Formula & Symmetry & Case & Functional & Remark & Result \\
\hline
CeCsCuS3 & Cmcm, No. 63 & CB electrons & r2SCAN+SOC & The undoped crystal's own electrons and holes change the coefficient by 10 μV/K or more up to 10¹⁹ per cm³ at 600 K and up to 10²⁰ at 900 K, and the second set's often at heavier doping and lower temperature too. Those values, of which some even have their sign reversed, hang on the gap, and on giving electrons and holes the same relaxation time. r2SCAN usually makes a gap too narrow; The electrons are so heavy that they may hop rather than move in bands, which the calculation assumes & Seebeck coefficient at 300 K (doping 1e+18 per cm³) -808 μV/K; Seebeck coefficient at 300 K (doping 1e+19 per cm³) -609 μV/K; Seebeck coefficient at 300 K (doping 1e+20 per cm³) -411 μV/K; Seebeck coefficient at 300 K (doping 1e+21 per cm³) -208 μV/K \\
ordered W0.8Mo0.2S1.4Se0.6 & Cm, No. 8 & Mo_{W}^0 center (site 2 of 4), 30 atoms/cell & rVV10 & - & theoretical widest gap near the Fermi level 0.922 eV; theoretical gap between filled and empty levels 0.922 eV \\
GeLi & I41/a, No. 88 & hole transport & HSE06+SOC & - & Seebeck coefficient at 900 K (doping 1e+18 per cm³) 0 μV/K; Seebeck coefficient at 900 K (doping 1e+19 per cm³) 2 μV/K; Seebeck coefficient at 900 K (doping 1e+20 per cm³) 26 μV/K; Seebeck coefficient at 900 K (doping 1e+21 per cm³) 70 μV/K \\
IrAg2CuAl4 & P3m1 & - & r²SCAN & - & lattice constant a 4.221 Å; lattice constant c 8.139 Å; density 7.660 g/cm³; mean distance to the nearest neighbour 2.548 Å \\
AlBIr2 & Cmcm, No. 63 & - & RPA@r2SCAN & - & formation energy -0.54 eV/atom \\
TiAl3-type InPd3 & - & +2% (110) biaxial strain & r²SCAN & without LO-TO splitting & highest zone-center phonon 188 cm-1 \\
diamond (carbon) & - & S_{C}-C_{i} associate & HSE & - & net spin moment (charge +2) 0 μB; net spin moment (charge +1) 1 μB \\
Li2PbCeSe4 & P2/m & - & r2SCAN shifted to the HSE06 gap & - & refractive index at long wavelengths 2.94; electronic permittivity 8.67; refractive index at 589 nm 3.14; birefringence at long wavelengths 0.274; birefringence at 589 nm 0.371; onset of direct absorption at 1 per μm 1.18 eV \\
Np2PbRb2Se6 & C2/m, No. 12 & - & r2SCAN+rVV10 shifted to the HSE06 gap & - & refractive index at 589 nm (nearly perpendicular to the ab plane) 2.34; refractive index at 589 nm (at 35° from a) 2.57; refractive index at 589 nm (at 35° from b) 3.02 \\
CoHf6N4 & Cmcm & - & r²SCAN & - & states at Fermi level with spin-orbit coupling 0.32 per eV per atom; cohesive energy with spin-orbit coupling 6.95 eV/atom \\
Y4GeBiSe2 & P2/m & Pb substituting for Bi, 1 in 4 & r2SCAN+SOC & - & density of states within about 0.4 eV of the Fermi level 0.249 states/eV per atom \\
AgCdCuS4Sn & I-4, No. 82 & - & PET-MAD-S 1.6+D3(BJ) (machine-learned potential) & - & lowest optical phonon at the zone centre (negative if imaginary) 40.36 cm⁻¹; mean lattice thermal conductivity at 300 K 1.215 W/(m K); lattice thermal conductivity across the c axis at 300 K 1.330 W/(m K); lattice thermal conductivity along the c axis at 300 K 0.984 W/(m K); mean lattice thermal conductivity at 300 K with a single isotope of each element 1.220 W/(m K) \\
ordered HgBr1.5I0.5 & Cm, No. 8 & pressure: 0.5 GPa & DFT-LDA & - & volume 29.2 Å³/atom \\
AlAs4GaMgSn & I-4, No. 82 & - & MACE-MPA-0 (machine-learned potential) & - & lowest optical phonon at the zone centre (negative if imaginary) 72.25 cm⁻¹ \\
BaIn9Pt2 & P6/mmm, No. 191 & - & r²SCAN & - & electrons per atom (filled shells, Ba 5p) 6.0; band centre from the Fermi level (filled shells, Ba 5p) -15.01 eV; electrons per atom (filled shells, Pt 5d) 9.0; band centre from the Fermi level (filled shells, Pt 5d) -4.19 eV; electrons per atom (filled shells, In 5s) 1.2; band centre from the Fermi level (filled shells, In 5s) -5.71 eV \\
Ba3Bi2S4Te2 & R-3m, No. 166 & CB electrons & r2SCAN+SOC & The undoped crystal's own electrons and holes change the coefficient by 10 μV/K or more up to 10¹⁸ per cm³ at 600 K and up to 10¹⁹ at 900 K, and the second set's often at heavier doping and lower temperature too. Those values hang on the gap, and on giving electrons and holes the same relaxation time. r2SCAN usually makes a gap too narrow. HSE06 gives these bands a gap of 0.33 eV & Seebeck coefficient at 600 K (doping 1e+18 per cm³) -184 μV/K; Seebeck coefficient at 600 K (doping 1e+19 per cm³) -166 μV/K; Seebeck coefficient at 600 K (doping 1e+20 per cm³) -64 μV/K \\